Calculated properties

Compound	Symmetry	Theory	Result
rhombohedral Ti$_2$NiAl$_3$	R$\bar{3}$m, No. 166	r2SCAN meta-GGA	unit-cell volume (hexagonal axes, Z = 3) 264.7 Å³
cubic aluminum nitride	Fm$\bar{3}$m, No. 225	GGA-PBEsol	volume of the conventional unit cell 66.13 Å³; number of atoms in the cell 8; volume per atom 8.267 Å³
β-pyrochlore RbOs$_2$O$_6$	-	r2SCAN meta-GGA	volume of the unit cell (72 atoms) 1039 Å³
triclinic In$_4$N$_2$PAs	P1, No. 1	r2SCAN meta-GGA	volume of the unit cell 167.7 Å³; number of formula units Z 1
rhombohedral PtSiCSn	R3m, No. 160	r2SCAN+rVV10	conventional cell volume (hexagonal axes, Z = 3) 182.1 Å³
cubic ordered Nb$_3$Te$_{0.5}$Se$_{0.5}$	Pm$\bar{3}$, No. 200	GGA-PBEsol	unit cell volume 137.6 Å³; number of atoms in the cell 8
tetragonal aluminum antimonide	I$\bar{4}$m2, No. 119	MACE-MPA-0 (machine-learned potential)	unit-cell volume 119.7 Å³; number of atoms in the cell 4
GeBAsO6	Cc	r2SCAN meta-GGA	unit cell volume 407.2 Å³; number of atoms in the cell 36; volume per atom 11.31 Å³